crystal; symmetry; case; functional; remark; calculated band-gap energy [eV]
InGaSeS2; Cmc2_1; -; HSE; -; 2.38
vanadium antimonate; I4_1md; -; HSE; -; 1.69
Rb2CdF6; Fm-3m; -; r²SCAN; doubtful: a missing or small moment may come from starting with too little spin, or none; 0.00
MnCo; P4/mmm; -; GGA-PBEsol; -; 0.00
Ti2PdN; P6_3/mmc; (11-20)-oriented surface, slab thickness = 7.4 Å; r2SCAN+D3(BJ)-ATM; -; 0.00
CaB2C2; Pnnm; -; HISS; -; 1.24
Y5SnS4; I4/m; (100)-oriented surface, slab thickness = 13.3 Å; HSE; -; 0.00
TaCu2; Fd-3m; (110)-plane biaxial strain: -0.8%; GGA-PBEsol; -; 0.00
Na2CuAsSe4; I-42m; in the unit cell of Na2CuAsS4; HISS; -; 1.80
ordered CuI0.5Br1.5; Pm; -; HSE; -; 1.28
YInMn2O7; Imma; -; evGW0@r2SCAN; -; 3.19
LiWCl6; P1; -; HSE; -; 1.22
Mo4Ag; I4/m; -; HSE; -; 0.00
Ga7As4Sb3; R3m; under 4 GPa pressure; r²SCAN; doubtful: the gap is so narrow that the bands may be crossed or inverted; 0.05
K2CdGeTe4; I-42m; -; r²SCAN; -; 0.83
Sc6Sn5; Ibam; -; r²SCAN; -; 0.00
TiVSb; I4/mmm; -; r²SCAN; -; 0.00
Co2Se2ICl; Pmm2; -; r2SCAN+rVV10; -; 0.00
Al2SnSe; I-42d; (110)-plane biaxial strain: +1%; vdW-DF2; -; 0.24
Fe2V3Sb(PO4)6; P1; -; r2SCAN+U; -; 1.59
Co2Al3; P-3m1; -; HSEsol; -; 0.00
Co3Ge; Cmcm; ferromagnetic configuration; r²SCAN; doubtful: it relaxed to a cell whose proportions differ from the given one's by over 8%; 0.00
YbCo(OH)2Cl2; Pm; -; HSE; -; 0.00
C10H10N4NiS4; C2/c; -; r2SCAN+rVV10; -; 1.14
Tl2MnF8; P-1; -; HSE; -; 0.47
bismuth oxyselenide; I4/mmm; (100)-plane biaxial strain: +1%; EV93; -; 0.73
ZrTiSb2O; C2/m; -; HISS+SOC; -; 0.00
KBaSrO6At; F-43m; -; GGA-PBEsol; -; 1.70
BaAu4Si; Cmcm; -; HSE; -; 0.00
AcSbO2Se; Cmcm; -; HSE; -; 3.09
RaMnCl5; Cc; -; HSE; -; 2.46
Pu3I7Cl; P3m1; -; HSE; -; 0.17